At the r²SCAN+rVV10 level, La8As3Te4Se (R-3m) shows a lanthanum 5d occupation number per atom of 2.1, a lanthanum 4f occupation number per atom of 0.2, an occupied La 4f band center relative to the Fermi level of -2.25 eV, an arsenic 4s occupation number per atom of 1.5, an occupied As 4s band center relative to the Fermi level of -10.63 eV and an arsenic 4p occupation number per atom of 3.7.